{"formula": "KLi₆O₆Ta", "sg": "R3̄m", "xc": "r²SCAN", "d_NN(Li–O) [Å]": 1.94, "d_NN(Ta–O) [Å]": 2.01, "d_NN(K–Li) [Å]": 2.94}
{"formula": "FrLi₂Te₂", "sg": "P4/nmm", "xc": "r2SCAN+rVV10", "d_NN(Li–Te) [Å]": 2.85, "d_NN(Fr–Li) [Å]": 3.78}
{"formula": "LaZn₇", "sg": "Immm", "xc": "r²SCAN", "first-neighbor distance r(Zn–Zn) [Å]": 2.43, "d_NN(La–Zn) [Å]": 3.18}
{"formula": "AgBaS₃Sc", "sg": "P2₁/m", "xc": "r²SCAN", "d_NN(Ag–S) [Å]": 2.49, "d_NN(Sc–S) [Å]": 2.56, "d_NN(Ba–S) [Å]": 3.14}
{"formula": "Fe₂In₃Y₁₂", "sg": "I4/mmm", "xc": "r²SCAN", "first-neighbor distance r(Fe–Fe) [Å]": 2.34, "d_NN(Y–Fe) [Å]": 2.91, "d_NN(Y–In) [Å]": 3.17}
{"formula": "Rb2FeF5", "sg": "P4/mmm", "xc": "r2SCAN+U", "d_NN(Fe–F) [Å]": 1.92, "d_NN(Rb–F) [Å]": 2.97}
{"formula": "Rb2NbCl6", "sg": "Fm-3m", "xc": "r2SCAN+rVV10", "d_NN(Nb–Cl) [Å]": 2.42, "d_NN(Rb–Cl) [Å]": 3.52}
{"formula": "Cu3Au-type Ir₃Ti", "xc": "r²SCAN", "d_NN(Ti–Ir) [Å]": 2.72}
{"formula": "AuCu₂Mg₂Sc₂Zn", "sg": "P4̄m2", "xc": "r²SCAN", "d_NN(Mg–Cu) [Å]": 2.80, "d_NN(Mg–Zn) [Å]": 2.80, "d_NN(Sc–Cu) [Å]": 2.80, "d_NN(Sc–Au) [Å]": 2.81}
{"formula": "Bi₂FeO₆", "sg": "P4₂/mnm", "xc": "r²SCAN", "d_NN(Fe–O) [Å]": 2.02, "d_NN(Bi–O) [Å]": 2.16}
{"formula": "BaCuO₇P₂", "sg": "P1̄", "xc": "r²SCAN", "d_NN(P–O) [Å]": 1.49, "d_NN(Cu–O) [Å]": 1.94, "d_NN(Ba–O) [Å]": 2.70}
{"formula": "Cs₂F₆HgOs", "sg": "C2/m", "xc": "r²SCAN", "d_NN(Os–F) [Å]": 1.92, "d_NN(Cs–F) [Å]": 2.98, "d_NN(Hg–F) [Å]": 3.13}
{"formula": "Li2Tl3InBr6", "sg": "C2/m", "xc": "r2SCAN+rVV10", "d_NN(Li–Br) [Å]": 2.62, "d_NN(Tl–Br) [Å]": 3.07, "d_NN(In–Br) [Å]": 3.17}
{"formula": "CuInPuS₃", "sg": "Cmcm", "xc": "r²SCAN", "d_NN(Cu–S) [Å]": 2.29, "d_NN(Pu–S) [Å]": 2.70, "d_NN(In–S) [Å]": 3.21}
{"formula": "Al₂GaNi₃", "sg": "P4/mmm", "xc": "r²SCAN", "d_NN(Ni–Al) [Å]": 2.48, "d_NN(Ni–Ga) [Å]": 2.49}
{"formula": "BaPtSr₄", "sg": "C2/c", "xc": "r²SCAN", "d_NN(Sr–Pt) [Å]": 2.98, "d_NN(Ba–Sr) [Å]": 4.39}